| crystal | space group | case | method | K_0 [GPa] | lab value |
|---|---|---|---|---|---|
| MgZn2Br6·6H2O | #71 | - | r²SCAN+rVV10 | 18 | - |
| Co4Ni4Pt | I4/mmm | - | r2SCAN | 226 | - |
| C10H19Br2N3 | P21 | - | r²SCAN+rVV10 | 12 | - |
| TiSe2O5 | #15 | - | r²SCAN+U+rVV10 | 45 | - |
| Mn3Al2Ge (manganese aluminum germanide) | #65 | - | r2SCAN | 104 | - |
| Ta4MoC4 (tantalum molybdenum carbide) | #156 | - | r2SCAN | 309 | - |
| Hg2Cd2S2TeSe | #8 | Cm-ordered | PET-OMAD-S (machine-learned potential) | 51 | - |
| HfO2 (hafnium oxide) | #60 | - | r²SCAN+rVV10 | 186 | HfO2 (PbCl2 type, Pnma): bulk modulus = 340 GPa |
| NiB4 (nickel boride) | #166 | - | PBEsol | 263 | - |
| Sc3NiZn8 | R3m | - | r2SCAN | 94 | - |
| intermetallic BaPdAuGa | #160 | in the unit cell of BaPdCuGa | SevenNet-0 (machine-learned potential) | 77 | - |
| Au3Cu3P2S8 | #1 | - | PET-OMat-S (machine-learned potential) | 34 | - |
| Zr3TiN (zirconium titanium nitride) | #221 | - | r2SCAN | 140 | - |
| Zr4Ru7As6 (zirconium ruthenium arsenide) | #229 | - | r2SCAN | 205 | - |
| Ga4Si2TeSe | #82 | - | r2SCAN | 60 | - |
| intermetallic MgCu5Au6 | #71 | - | r2SCAN | 144 | - |
| Hf2TaCo20B6 | Fm-3m | - | r2SCAN | 226 | - |
| intermetallic Sr4Hg3Tl | #139 | - | r2SCAN | 33 | - |
| MAX-phase Cr2AlC | - | - | r2SCAN | 167 | bulk modulus = 138 GPa (sound velocities) |
| RbIrSe2 | R3m | - | PBEsol | 62 | - |
| ScPd6Bi | P4/mmm | - | r2SCAN | 151 | - |
| Ba7Zr(BO3)6 | #148 | - | r2SCAN | 58 | - |
| LaScPtFeZn4 | Amm2 | - | PET-OMat-S (machine-learned potential) | 69 | - |
| In3As2P | #44 | - | r²SCAN+rVV10 | 64 | - |
| CsSe4S5 | P-1 | - | r²SCAN+rVV10 | 10 | - |
| Li5Pt2H9 | I4/mcm | - | r2SCAN | 40 | - |
| CaMg2Al6O12 (calcium magnesium aluminum oxide) | #174 | - | r2SCAN | 217 | - |
| Ga4SbAs3 | #186 | in the unit cell of Ga4SbP3 | PBEsol | 95 | - |
| intermetallic Ba5Pd4Cu4 | #71 | - | r²SCAN+rVV10 | 44 | - |
| Mg3Cu2Zn2P4 (magnesium copper zinc phosphide) | #164 | - | PET-MAD-S 1.6 (machine-learned potential) | 85 | - |
| Eu3Rh4Al12 | P63/mmc | - | r2SCAN | 113 | - |
| TaNbN (tantalum niobium nitride) | #157 | - | MACE-MPA-0 (machine-learned potential) | 279 | - |